DFT results

r²SCAN predicts that BaY2F8 (C2/m) has a molar heat capacity at constant volume at 50 K of 45 J/(mol K), a molar heat capacity at constant volume at 100 K of 120 J/(mol K), a molar heat capacity at constant volume at 200 K of 208 J/(mol K), a molar heat capacity at constant volume at 298 K of 240 J/(mol K), a molar heat capacity at constant volume at 600 K of 265 J/(mol K) and a molar heat capacity at constant volume at 1000 K of 271 J/(mol K). Experiment gives it a heat capacity of 230 J/(mol K) (monoclinic).
r²SCAN gives SrSi6N8 (Imm2) a molar heat capacity at constant volume at 50 K of 24 J/(mol K), a molar heat capacity at constant volume at 100 K of 66 J/(mol K), a molar heat capacity at constant volume at 200 K of 150 J/(mol K), a molar heat capacity at constant volume at 298 K of 216 J/(mol K), a molar heat capacity at constant volume at 600 K of 314 J/(mol K) and a molar heat capacity at constant volume at 1000 K of 350 J/(mol K).
r2SCAN+U gives CrGaInF6 (C2) a molar heat capacity at constant volume at 50 K of 58.5 J/(mol K), a molar heat capacity at constant volume at 100 K of 107.1 J/(mol K), a molar heat capacity at constant volume at 200 K of 167.4 J/(mol K), a molar heat capacity at constant volume at 298 K of 193.5 J/(mol K), a molar heat capacity at constant volume at 600 K of 216.0 J/(mol K) and a molar heat capacity at constant volume at 1000 K of 221.4 J/(mol K).
r²SCAN gives ordered Hg0.25Cd0.75O (Pmn21) a molar heat capacity at constant volume at 50 K of 15.6 J/(mol K), a molar heat capacity at constant volume at 100 K of 24.6 J/(mol K), a molar heat capacity at constant volume at 200 K of 37.2 J/(mol K), a molar heat capacity at constant volume at 298 K of 43.0 J/(mol K), a molar heat capacity at constant volume at 600 K of 48.0 J/(mol K) and a molar heat capacity at constant volume at 1000 K of 49.2 J/(mol K).
r2SCAN+rVV10 predicts that praseodymium bromide (PrBr3) (P63/m) has a molar heat capacity at constant volume at 50 K of 46.4 J/(mol K), a molar heat capacity at constant volume at 100 K of 79.6 J/(mol K), a molar heat capacity at constant volume at 200 K of 94.0 J/(mol K), a molar heat capacity at constant volume at 298 K of 97.2 J/(mol K), a molar heat capacity at constant volume at 600 K of 99.2 J/(mol K) and a molar heat capacity at constant volume at 1000 K of 99.6 J/(mol K). In the lab, PrBr3 (P63/m) shows a heat capacity of 101.7 J/(mol K) (298.15 K).
r2SCAN+rVV10 predicts that tungsten ditelluride (WTe2) (P-6m2) has a molar heat capacity at constant volume at 50 K of 25.8 J/(mol K), a molar heat capacity at constant volume at 100 K of 51.9 J/(mol K), a molar heat capacity at constant volume at 200 K of 67.5 J/(mol K), a molar heat capacity at constant volume at 298 K of 71.4 J/(mol K), a molar heat capacity at constant volume at 600 K of 74.1 J/(mol K) and a molar heat capacity at constant volume at 1000 K of 74.4 J/(mol K).
r2SCAN+U gives MnSiF6 (R-3) a molar heat capacity at constant volume at 50 K of 28.0 J/(mol K), a molar heat capacity at constant volume at 100 K of 64.8 J/(mol K), a molar heat capacity at constant volume at 200 K of 120.0 J/(mol K), a molar heat capacity at constant volume at 298 K of 151.2 J/(mol K), a molar heat capacity at constant volume at 600 K of 184.0 J/(mol K) and a molar heat capacity at constant volume at 1000 K of 193.6 J/(mol K).
r²SCAN gives neighborite (sodium magnesium fluoride) (NaMgF3) a molar heat capacity at constant volume at 50 K of 15.0 J/(mol K), a molar heat capacity at constant volume at 100 K of 47.5 J/(mol K), a molar heat capacity at constant volume at 200 K of 88.5 J/(mol K), a molar heat capacity at constant volume at 298 K of 105.0 J/(mol K), a molar heat capacity at constant volume at 600 K of 119.0 J/(mol K) and a molar heat capacity at constant volume at 1000 K of 122.5 J/(mol K).
r²SCAN predicts that ZnNa2GeO4 (Pc) has a molar heat capacity at constant volume at 50 K of 28.0 J/(mol K), a molar heat capacity at constant volume at 100 K of 72.8 J/(mol K), a molar heat capacity at constant volume at 200 K of 128.8 J/(mol K), a molar heat capacity at constant volume at 298 K of 156.8 J/(mol K), a molar heat capacity at constant volume at 600 K of 185.6 J/(mol K) and a molar heat capacity at constant volume at 1000 K of 194.4 J/(mol K).
r2SCAN+rVV10 predicts that ordered Mg0.5Cd0.5Te (Pmc21) has a molar heat capacity at constant volume at 50 K of 22.8 J/(mol K), a molar heat capacity at constant volume at 100 K of 36.4 J/(mol K), a molar heat capacity at constant volume at 200 K of 45.4 J/(mol K), a molar heat capacity at constant volume at 298 K of 47.8 J/(mol K), a molar heat capacity at constant volume at 600 K of 49.4 J/(mol K) and a molar heat capacity at constant volume at 1000 K of 49.6 J/(mol K).
r²SCAN predicts that Zn2AgF5 (Cmcm) has a molar heat capacity at constant volume at 50 K of 46.4 J/(mol K), a molar heat capacity at constant volume at 100 K of 100.0 J/(mol K), a molar heat capacity at constant volume at 200 K of 156.0 J/(mol K), a molar heat capacity at constant volume at 298 K of 176.8 J/(mol K), a molar heat capacity at constant volume at 600 K of 193.6 J/(mol K) and a molar heat capacity at constant volume at 1000 K of 197.6 J/(mol K).
r²SCAN gives monocalcium aluminate (CaAl2O4) (P21/m) a molar heat capacity at constant volume at 50 K of 4.9 J/(mol K), a molar heat capacity at constant volume at 100 K of 28.0 J/(mol K), a molar heat capacity at constant volume at 200 K of 84.0 J/(mol K), a molar heat capacity at constant volume at 298 K of 119.7 J/(mol K), a molar heat capacity at constant volume at 600 K of 157.5 J/(mol K) and a molar heat capacity at constant volume at 1000 K of 168.0 J/(mol K). In the lab, CaAl2O4 (P21/c) shows a heat capacity of 120.6 J/(mol K) (298 K).
r²SCAN gives Sr2Bi2O2Se3 (C2/m) a molar heat capacity at constant volume at 50 K of 92.7 J/(mol K), a molar heat capacity at constant volume at 100 K of 152.1 J/(mol K), a molar heat capacity at constant volume at 200 K of 193.5 J/(mol K), a molar heat capacity at constant volume at 298 K of 207.9 J/(mol K), a molar heat capacity at constant volume at 600 K of 219.6 J/(mol K) and a molar heat capacity at constant volume at 1000 K of 223.2 J/(mol K).
r²SCAN predicts that Ge5Si11 (Cm) has a molar heat capacity at constant volume at 50 K of 58 J/(mol K), a molar heat capacity at constant volume at 100 K of 147 J/(mol K), a molar heat capacity at constant volume at 200 K of 275 J/(mol K), a molar heat capacity at constant volume at 298 K of 331 J/(mol K), a molar heat capacity at constant volume at 600 K of 381 J/(mol K) and a molar heat capacity at constant volume at 1000 K of 392 J/(mol K).
r2SCAN+rVV10 gives C7H6N4S (P-1) a molar heat capacity at constant volume at 50 K of 45 J/(mol K), a molar heat capacity at constant volume at 100 K of 86 J/(mol K), a molar heat capacity at constant volume at 200 K of 142 J/(mol K), a molar heat capacity at constant volume at 298 K of 187 J/(mol K), a molar heat capacity at constant volume at 600 K of 290 J/(mol K) and a molar heat capacity at constant volume at 1000 K of 358 J/(mol K).
r²SCAN predicts that CuZn2AlSe4 (I-42m) has a molar heat capacity at constant volume at 50 K of 63.2 J/(mol K), a molar heat capacity at constant volume at 100 K of 125.6 J/(mol K), a molar heat capacity at constant volume at 200 K of 172.8 J/(mol K), a molar heat capacity at constant volume at 298 K of 186.4 J/(mol K), a molar heat capacity at constant volume at 600 K of 196.0 J/(mol K) and a molar heat capacity at constant volume at 1000 K of 198.4 J/(mol K).
r2SCAN+rVV10 predicts that pharmacolite (CaHAsO4·2H2O) has a molar heat capacity at constant volume at 50 K of 31 J/(mol K), a molar heat capacity at constant volume at 100 K of 81 J/(mol K), a molar heat capacity at constant volume at 200 K of 143 J/(mol K), a molar heat capacity at constant volume at 298 K of 182 J/(mol K), a molar heat capacity at constant volume at 600 K of 240 J/(mol K) and a molar heat capacity at constant volume at 1000 K of 272 J/(mol K).
r2SCAN+rVV10 predicts that InAu2SbSe4 (P1) has a molar heat capacity at constant volume at 50 K of 100.8 J/(mol K), a molar heat capacity at constant volume at 100 K of 152.8 J/(mol K), a molar heat capacity at constant volume at 200 K of 184.8 J/(mol K), a molar heat capacity at constant volume at 298 K of 192.8 J/(mol K), a molar heat capacity at constant volume at 600 K of 197.6 J/(mol K) and a molar heat capacity at constant volume at 1000 K of 199.2 J/(mol K).
r²SCAN gives rubidium dodecahydro-closo-dodecaborate (Rb2B12H12) (Fm-3) a molar heat capacity at constant volume at 50 K of 65 J/(mol K), a molar heat capacity at constant volume at 100 K of 91 J/(mol K), a molar heat capacity at constant volume at 200 K of 151 J/(mol K), a molar heat capacity at constant volume at 298 K of 247 J/(mol K), a molar heat capacity at constant volume at 600 K of 434 J/(mol K) and a molar heat capacity at constant volume at 1000 K of 536 J/(mol K).
r²SCAN predicts that CaScB2O6 (R-3) has a molar heat capacity at constant volume at 50 K of 24 J/(mol K), a molar heat capacity at constant volume at 100 K of 73 J/(mol K), a molar heat capacity at constant volume at 200 K of 136 J/(mol K), a molar heat capacity at constant volume at 298 K of 170 J/(mol K), a molar heat capacity at constant volume at 600 K of 217 J/(mol K) and a molar heat capacity at constant volume at 1000 K of 236 J/(mol K).
r²SCAN predicts that M'-fergusonite holmium tantalate (HoTaO4) has a molar heat capacity at constant volume at 50 K of 19.2 J/(mol K), a molar heat capacity at constant volume at 100 K of 49.2 J/(mol K), a molar heat capacity at constant volume at 200 K of 90.6 J/(mol K), a molar heat capacity at constant volume at 298 K of 113.4 J/(mol K), a molar heat capacity at constant volume at 600 K of 138.0 J/(mol K) and a molar heat capacity at constant volume at 1000 K of 145.2 J/(mol K).
r²SCAN gives Rb3AsO4 (Pnma) a molar heat capacity at constant volume at 50 K of 71.2 J/(mol K), a molar heat capacity at constant volume at 100 K of 112.8 J/(mol K), a molar heat capacity at constant volume at 200 K of 147.2 J/(mol K), a molar heat capacity at constant volume at 298 K of 165.6 J/(mol K), a molar heat capacity at constant volume at 600 K of 188.0 J/(mol K) and a molar heat capacity at constant volume at 1000 K of 195.2 J/(mol K).
r²SCAN gives strontium amide (Sr(NH2)2) (P21/c) a molar heat capacity at constant volume at 50 K of 23.8 J/(mol K), a molar heat capacity at constant volume at 100 K of 51.1 J/(mol K), a molar heat capacity at constant volume at 200 K of 85.4 J/(mol K), a molar heat capacity at constant volume at 298 K of 102.9 J/(mol K), a molar heat capacity at constant volume at 600 K of 124.6 J/(mol K) and a molar heat capacity at constant volume at 1000 K of 139.3 J/(mol K).
r²SCAN predicts that Ni2EuAs2 (I4/mmm) has a molar heat capacity at constant volume at 50 K of 45.0 J/(mol K), a molar heat capacity at constant volume at 100 K of 86.5 J/(mol K), a molar heat capacity at constant volume at 200 K of 112.5 J/(mol K), a molar heat capacity at constant volume at 298 K of 119.0 J/(mol K), a molar heat capacity at constant volume at 600 K of 123.0 J/(mol K) and a molar heat capacity at constant volume at 1000 K of 124.0 J/(mol K).